Calculated properties

Q: What does r²SCAN+U shifted to the HSE06 gap give for NaMoO(PO4) (C2/c)?
A: The electronic permittivity is 10.8, the birefringence at long wavelengths is 3.274, the birefringence at 589 nm is 1.604, the onset of direct absorption at 1 per μm is 0.84 eV and the calculated onset above band gap is 0.01 eV.